With r2SCAN+U, we obtain for CrVMo2O6 (R3) an energy above hull of 29 meV/atom and a density of 5.92 g/cm³.

With r2SCAN+rVV10, we obtain for C3H10N2O2 (Pna21) an energy above hull of 73 meV/atom, a cohesive energy of 4.12 eV/atom and a density of 1.23 g/cm³.

With r2SCAN+U, we obtain for KPuO2(CO3) (P63/mmc) an energy above hull of 0.0 meV/atom and a density of 5.58 g/cm³.

Calculations on K2BrCl (R-3m) with r2SCAN+rVV10 yield an energy above hull of 3 meV/atom, a cohesive energy of 3.29 eV/atom and a density of 2.47 g/cm³.

Calculations on Ba2AuInO4 (P4/mmm) with r²SCAN yield an energy above hull of 0.0 meV/atom, a cohesive energy of 4.76 eV/atom, a density of 7.32 g/cm³ and a formation energy with spin-orbit coupling of -2.098 eV/atom.

With r2SCAN+rVV10, we obtain for C10H20N4O6 (P21/c) an energy above hull of 135 meV/atom, a cohesive energy of 4.47 eV/atom and a density of 1.50 g/cm³.

Calculations on CsRbCuAs (Ama2) with r2SCAN+rVV10 yield an energy above hull of 12 meV/atom, a cohesive energy of 2.62 eV/atom and a density of 4.61 g/cm³.

With r²SCAN, we obtain for RbNaZn2P2 (P-3m1) an energy above hull of 0.0 meV/atom, a cohesive energy of 2.48 eV/atom and a density of 3.64 g/cm³.